Simulation summary

Ba₂AgO₄(001) slab [I4/mmm], 12.9 Å film | MS-PBEl (remark: doubtful: it includes the strain energy of another functional's geometry) | surface energy γ 0.36 J/m^2
Hf2Zr2N3 [C2/m], (001) surface | DFT-PBEsol | surface energy γ 2.19 J/m^2
PrTa₂Si₂C(001) slab [P4/mmm] | DFT (r2SCAN) | surface energy γ 1.50 J/m^2
Zn₄ScTe₆(001) slab [C2/m] | r2SCAN+rVV10 | surface energy γ 0.30 J/m^2
Ti₃SiN(010) slab [Cmcm], outermost layer Si, subsurface 2 Ti | DFT (r2SCAN) | surface energy γ 2.57 J/m^2
2H-silver gallate(112̄0) slab | DFT (r2SCAN) | surface energy γ 1.11 J/m^2
MoMn₂B₄(013) slab [Immm] | DFT (r2SCAN) | surface energy γ 2.35 J/m^2
ZrTaAsS(011̄3) slab [P3m1] | r2SCAN+rVV10 | surface energy γ 2.17 J/m^2
Rb₄KF₅(100) slab [I4/mmm], 7.9 Å film | DFT-PBEsol | surface energy γ 0.34 J/m^2
SmNi₄As₂(110) slab [P4₂/mnm], no spin | DFT (r2SCAN) | surface energy γ 1.50 J/m^2
ScAg₁₂(310) slab [Im3̄] | DFT (r2SCAN) | surface energy γ 0.58 J/m^2
Ag₃Cd₂(051) slab [Fdd2] | DFT (r2SCAN) | surface energy γ 0.90 J/m^2